First-principles data

Q: What does r²SCAN give for PtGe3 (Cmcm)?
A: The magnetic moment is 0.00 μB/formula unit.

Q: What does r²SCAN give for GaTi2 (P63/mmc)?
A: The magnetic moment is 0.74 μB/formula unit.

Q: What does r2SCAN0 give for FeB-type LaSi?
A: The magnetic moment is 0.49 μB/formula unit.

Task: estimate the GGA-PBE result for IrFeSr3O6 (R-3c) (remark: another spin order may be lower).
Answer: magnetic moment 5.00 μB/formula unit

Task: estimate the r²SCAN result for NiV3P4 (Pm).
Answer: magnetic moment 0.90 μB/formula unit

Task: estimate the r²SCAN result for NpTl4O5 (I4/m).
Answer: magnetic moment 0.00 μB/formula unit

Task: estimate the r²SCAN result for K3NiS3 (C2/m).
Answer: magnetic moment 0.00 μB/formula unit

Q: What does r2SCAN+rVV10 give for Pb15CaSe16 (Im-3m)?
A: The magnetic moment is 0.00 μB/formula unit.

Task: estimate the r²SCAN result for Pd5Te6 (C2/m).
Answer: magnetic moment 0.00 μB/formula unit

Q: What does GGA-PBE give for Rh2NpSi2 (Fmmm)?
A: The magnetic moment is 0.00 μB/formula unit.

Q: What does r2SCAN+rVV10 give for CoMn3B2 (Fmm2) (remark: another spin order may be lower)?
A: The magnetic moment is 7.7 μB/formula unit.

Q: What does GGA-PBE give for Sc3CaO5 (C2/m)?
A: The magnetic moment is 0.00 μB/formula unit.

Task: estimate the r²SCAN result for Rh3TlO6 (Cmcm) (remark: the magnetic order is undecided).
Answer: magnetic moment 0.55 μB/formula unit

Task: estimate the MVS result for Ni4PtFe (C2/m).
Answer: magnetic moment 6.37 μB/formula unit

Task: estimate the r2SCAN+U result for SnFeLaCaO6 (Pc).
Answer: magnetic moment 0.00 μB/formula unit

Q: What does r²SCAN give for RhCo2Fe3 (P4/mmm)?
A: The magnetic moment is 14.03 μB/formula unit.